Calculated properties

formula & symmetry & case & theory & remark & result & measured \\
\hline
Cu$_{5}$Si & No. 189 & - & DFT-r2SCAN & - & density of electronic states at ε$_{F}$ 0.31 per eV per atom & - \\
Ag2Sb2S5 & P-1 & - & DFT-r2SCAN & - & elastic constant C$_{11}$ 28.8 GPa; elastic constant C$_{12}$ 25.8 GPa; elastic constant C$_{13}$ 20.8 GPa; elastic constant C$_{22}$ 55.8 GPa; elastic constant C$_{23}$ 28.7 GPa; elastic constant C$_{33}$ 76.9 GPa & - \\
MnMo7 & P4/mmm & -0.8% biaxial strain in the (100) plane & DFT (LDA) & - & net magnetization 0.04 μ_B/atom & - \\
N2O & Pnma & - & DFT (LDA) & - & frequency of the lowest Γ-point optical mode (negative values denote imaginary frequencies) 40.79 1/cm & - \\
BaMg$_{5}$Ge$_{2}$ & No. 71 & - & DFT-r2SCAN & metallic, and in good metals electrons carry most of the heat & ratio of bulk modulus to shear modulus 1.23; speed of sound (longitudinal) 5.16 km s⁻¹; transverse wave speed c$_{T}$ 3.23 km s⁻¹; mean sound velocity v$_{m}$ 3.55 km s⁻¹; θ$_{D}$ 366 K; minimum phonon thermal conductivity 0.77 W/m-K & - \\
Zn3Al2S6 & R3 & - & DFT-r2SCAN & - & atomic volume 20.7 Å^3/atom & - \\
Ca$_{2}$PI(0001) [R$\bar{3}$m] with a Pt(111) [Fm$\bar{3}$m] overlayer & - & - & r²SCAN+rVV10 with HSE06 band edges & this method failed a lab check: a barrier's change between two metals on one substrate & Schottky barrier Φ$_{n}$ 1.76 eV; Schottky barrier Φ$_{p}$ 0.567 eV & - \\
Ag2B2Se3S & C2 & electrons & r²SCAN + SOC & - & (S²σ/τ)_max at T = 300 K subject to abs(S) ≥ 100 μV/K 2.3 ×10¹⁰ W/(m K² s); (S²σ/τ)_max at T = 600 K subject to abs(S) ≥ 100 μV/K 8.0 ×10¹⁰ W/(m K² s) & - \\
InAl$_{3}$N$_{4}$ & No. 4 & - & DFT-r2SCAN & - & ρ 4.54 g/cm^3; energy relative to competing phases 19 meV/atom; cohesive energy 5.27 eV per atom & - \\
MoB$_{2}$ & No. 166 & spin-orbit: if heavy & isotropic Eliashberg theory in r²SCAN & - & isotropic Eliashberg T$_{c}$ (r2SCAN, SOC-corrected where applicable) 6.2 K & - \\
RbHfTiN$_{3}$ & No. 63 & - & DFT-r2SCAN & - & NN Ti–N separation 1.83 angstrom; NN Hf–N separation 2.03 angstrom; NN Rb–N separation 2.87 angstrom & - \\
ErAuPb & F-43m & - & DFT-r2SCAN & - & averaged Er self-IFC 109 N/m; averaged Au self-IFC 112 N/m; averaged Pb self-IFC 113 N/m & - \\
barite-type PbSO$_{4}$ & - & - & optB86b-vdW & - & E$_{form}$ -1.55 eV per atom & formation enthalpy = -219.9 kcal/mol (BaSO4 type, 298 K) \\
Sr$_{2}$PoBr$_{2}$ & No. 164 & - & r²SCAN+rVV10 & - & E_above_hull 25 meV/atom; cohesive energy 3.99 eV per atom; ρ 5.05 g/cm^3; heat of formation with spin-orbit effects included -2.088 eV per atom & - \\
Mg3CdS4 & P-43m & Cr on Mg's site & the study of a defect (r²SCAN, against HSE06's band edges) & - & defect formation energy at mid-gap under the most favorable growth conditions 0.91 eV & - \\
CsNpO$_{4}$ & No. 14 & - & DFT-r2SCAN & - & atomic volume 18.7 Å^3/atom & - \\